| Crystal | Symmetry | Case | Theory | Result |
|---|---|---|---|---|
| elpasolite Rb2KGaF6 | Fm-3m | - | r2SCAN meta-GGA | valence-band separation E_v1 − E_v2 0.00 eV |
| RuSn2 | I4/mcm, #140 | - | r2SCAN meta-GGA | plasma frequency along the a axis 5.9 eV; plasma frequency ω_p along c 4.7 eV |
| Ta7Ir | Pm-3 | - | r2SCAN meta-GGA | average volume per atom 17.6 Å^3/atom |
| (10-10)-oriented MgFe2 surface | P63/mmc, #194 | 4.1 Å thick | HSE06 hybrid DFT | computed band-gap energy 0.00 eV |
| MoNi | P4/nmm | - | DFT (PBEsol) | average volume per atom 12.9 Å^3/atom |
| Pna21 MgSiN2(010) on Pbcn Rh2O3(100) | - | - | r²SCAN+rVV10 | ideal work of separation (W_sep) 3.64 J/m2; shortest nearest-neighbor distance across the interface 1.77 angstrom; interface dipole Δ -0.19 eV |
| BaBiSb | Cmcm, #63 | - | r²SCAN+rVV10 | CIELAB lightness L* 70; a* (CIELAB colour) 6; yellowness (b*) 4; C* 8 |
| Ag3BO3 | R32 | - | r2SCAN meta-GGA | principal EFG component V_zz at the O site -6.03 ×10²¹ V/m²; EFG asymmetry parameter η at the O site 0.39; modulus of the oxygen nuclear quadrupole coupling e²Qq/h 3.73 MHz; O NQR frequency ν_NQR (highest line) 1.09 MHz |